{"formula": "Sr4MnSn3O12", "sg": "Im-3m", "xc": "r2SCAN+U and HSE06", "remark": "has imaginary modes", "electronic dielectric constant": 4.30, "refractive index": 2.07, "refractive index anisotropy (Δn)": 0.000, "R (below Eg)": 0.122, "high-frequency polarizability α∞ [Å³ per formula unit]": 32.0, "highest LO frequency of the IR-active modes [cm⁻¹]": 827}
{"formula": "MoSiP3O11", "sg": "R-3c", "xc": "HSE06", "electronic dielectric constant": 2.64, "refractive index": 1.62, "refractive index anisotropy (Δn)": 0.010, "R (below Eg)": 0.057, "high-frequency polarizability α∞ [Å³ per formula unit]": 17.5}